Simulation summary

Crystal & Space group & Method & Onset of direct absorption at 1 per μm [eV] & Calculated onset above band gap [eV] & Onset of direct absorption at 10 per μm [eV] & Direct absorption at 589 nm [per μm] & Efficiency of an ideal solar cell 0.5 μm thick by direct absorption [%] \\
\hline
RbTl$_2$Rh$_3$F$_{12}$ & R$\bar{3}$m, No. 166 & r²SCAN shifted to the HSE06 gap & 3.41 & 0.17 & 3.67 & 0.00 & 1.7 \\